With DFT-r2SCAN, we obtain for BaNbO₆Rh [C2, monoclinic] a cell volume V of 545.4 Å³ and a number of formula units Z of 4.

Calculations on NbScTi₆ [P6̄m2, hexagonal] with DFT (LDA) yield a unit cell volume (8 atoms) of 135.3 Å³.

With r2SCAN+U, we obtain for AuCo₃O₆ [C2/m, monoclinic] a unit-cell volume of 246.8 Å³ and a number of atoms in the cell of 20.

Calculations on Ge₃N₈Sn₃ [Pm, monoclinic] with DFT-PBEsol yield a volume of the unit cell of 201.7 Å³ and a number of atoms in the cell of 14.

Calculations on MoO₁₂Sc₆ [R3̄, rhombohedral] with DFT-PBEsol yield a conventional cell volume (hexagonal axes, 57 atoms) of 634.8 Å³.

With PBEsol+D3, we obtain for Cd₃Te₄Zn [P4̄3m, cubic] a cell volume of 250.6 Å³, a number of formula units Z of 1 and a volume per atom of 31.32 Å³.

With PBE+D3(BJ), we obtain for hexagonal mercuric oxide a unit cell volume of 101.7 Å³ and a number of atoms in the cell of 6.

With DFT-PBE, we obtain for C₃Hf₂Ti [P3̄m1, trigonal] a conventional cell volume (Z = 1) of 71.11 Å³ and a volume per atom of 11.85 Å³.